Computed values

- P (P-3m1, No. 164), holes: HSE06+SOC thermopower S with 1e+18 carriers/cm³ at 300 K 556 μV/K, thermopower S with 1e+19 carriers/cm³ at 300 K 358 μV/K, thermopower S with 1e+20 carriers/cm³ at 300 K 163 μV/K, thermopower S with 1e+21 carriers/cm³ at 300 K 30 μV/K
- MgCdZn2Te4 (I-42m): r2SCAN max. principal κL (300 K, BTE, r2SCAN) 6.64 W/mK
- KHfS3 (C2/c, No. 15): r2SCAN+rVV10 mh* along [10−1] 4.3 m_0, effective mass of holes at 28° to the ab-plane normal 14 m_0
- CaPdAl5 (P4/mmm, No. 123): r2SCAN ρλ figure of merit along the worst transport axis 25.0 ×10⁻¹⁶ Ω m²
- wurtzite AlP(11-20) slab, 15.4 Å film: LDA calculated energy band gap 1.80 eV; vs observed: bulk AlP (F-43m): band gap = 2.52 eV (0 K, indirect)
- PtAl2V2Te7 (R3m, No. 160): r2SCAN+D4 V/N 27.9 A^3/atom
- Sr2Zr3O8 (C2/m, No. 12), Sr_Zr center, site 4h at 0 0.26 0.5: r2SCAN with HSE06 band edges trap level Et − Ev (3+/2+) 0.48 eV, trap depth Ec − Et (3+/2+) 5.03 eV, trap level Et − Ev (−/2−) 1.66 eV, trap depth Ec − Et (−/2−) 3.84 eV
- Sr2N (R-3m, No. 166): r2SCAN+rVV10 single-layer strain on separation from the parent crystal 0.3 %, interlayer distance in the bulk crystal 6.96 Å, minimum interatomic separation between neighbouring layers 4.78 Å
- ZnMnSnS4 (Imma): r2SCAN mean net atomic charge of Zn from Bader analysis 0.99 e, mean net atomic charge of Mn from Bader analysis 1.30 e, mean net atomic charge of Sn from Bader analysis 1.71 e, mean net atomic charge of S from Bader analysis -1.00 e
- phosphosiderite (FePO4·2H2O): r2SCAN+U specific heat cv at 298 K 0.867 J/(g K)
- Na2RuCl6 (P21/c, No. 14): r2SCAN average ruthenium spin moment with its induced spin polarisation included 2 Bohr magnetons
- KNa2UBr6 (R3, No. 146): r2SCAN+U spin splitting between the valence band edges 2.44 eV, spin splitting between the conduction band edges 0.22 eV
- β-RhBi2, electrons in the conduction band: HSE06+SOC maximum power factor divided by relaxation time at 300 K 3.0 ×10¹⁰ W/(m K² s), maximum power factor divided by relaxation time at 600 K 6.6 ×10¹⁰ W/(m K² s), maximum power factor divided by relaxation time at 900 K 6.5 ×10¹⁰ W/(m K² s)
- Ta4As5 (I4/m, No. 87): SevenNet-l3i5 (machine-learned potential) V/N 18.7 A^3/atom
- Sc3Rh5B2(210) slab (P4/mbm, No. 127), terminated by Sc2Rh (out of Sc3Rh3), with Sc beneath and, on the other side, terminated by ScRh2 (out of Sc3Rh3), with Sc beneath: r2SCAN surface energy γ̄ (mean of top and bottom surfaces) 2.27 J m⁻², average tensile surface stress (τ11 + τ22)/2 1.9 N/m
- Li7AmO6 (R3): r2SCAN magnetic moment on the americium atom 3.97 Bohr magnetons
- BaFe2As4O14 (C2/c): r2SCAN (remark: not the ground state) magnetic moment 0.48 μB per atom
- W3ReS4Se4 (Pmm2, No. 25), neutral V_S center (next to 1 Re and 2 W), 24-atom cell, from the pure elements: r2SCAN+rVV10 formation enthalpy 2.71 eV
- ScNb2O6 (P42/mnm, No. 136): r2SCAN ΔEf -3.13 eV per atom
- Rb2SCl4I2 (I4/mmm, No. 139): TASK (remark: doubtful) electron effective mass 0.20 m_0
- TiNiSi-type YPdAl: r2SCAN magnetic moment 0.00 μB per atom
- Sc-for-Ni substitution at the NiSi/Si interface, NiSi(100) ∥ Si(111), 1.3×10¹⁴ per cm²: r2SCAN (remark: another sort of site lies lower; an idealized interface; this method failed its lab check) Schottky barrier height for electrons, φBn 0.36 eV, φB,p 0.41 eV
- NbSeO5 (P1, No. 1): r2SCAN+rVV10 and r2SCAN Fröhlich α (electrons) 4.62, stabilisation energy of the electron polaron 329 meV, conduction-band polaron mass 10 m_0, Fröhlich polaron coupling constant for holes 5.38, hole-polaron binding energy Eb 390 meV, mean polar LO phonon energy 67 meV
- ZnRuTaO6 (P42nm, No. 102): r2SCAN mean net atomic charge of Zn from Bader analysis 1.44 e, mean net atomic charge of Ru from Bader analysis 2.20 e, mean net atomic charge of Ta from Bader analysis 3.03 e, mean net atomic charge of O from Bader analysis -1.11 e
- YPt4Ga2 (P42/mnm, No. 136): r2SCAN mean net atomic charge of Y from Bader analysis 1.87 e, mean net atomic charge of Pt from Bader analysis -0.77 e, mean net atomic charge of Ga from Bader analysis 0.60 e
- CuIn2GeO6 (P1, No. 1): r2SCAN+U magnitude of the Ge quadrupole coupling constant 25.5 MHz, frequency of the uppermost Ge NQR line 4.23 MHz
- C (R-3m, No. 166), +3.6% uniaxial strain along [0001]: r2SCAN+rVV10 (remark: doubtful: the k-mesh, or the interpolation on it, may be too coarse; without LO-TO splitting) highest Γ-point phonon frequency 1611 cm^-1; vs observed: unstrained C (diamond, Fd-3m): highest zone-centre phonon = 1332 cm⁻¹ (single crystal, Raman)
- film of hexagonal YCu5(0001) on rhombohedral YI3(0001): r2SCAN+rVV10 (remark: this method failed a lab check: work of separation) ideal work of separation (W_sep) 0.393 J m⁻²
- Sc5Ga2Ge2 (Cmce, No. 64): r2SCAN CIELAB lightness 73, color coordinate a* 5, b* 3, chroma C* 6
- Cs2Sc7CCl18 (R-3): r2SCAN+rVV10 magnetization 0.017 T, degree of spin polarisation at the Fermi energy 99 %
- KMnPO4·H2O (Pmn21): r2SCAN+SOC magnetocrystalline anisotropy K 0.031 MJ/m³, magneto-crystalline anisotropy energy E_MCA 0.023 meV per magnetic atom
- Cs2Ca2Be3F12 (P213): r2SCAN bulk modulus B0 30 GPa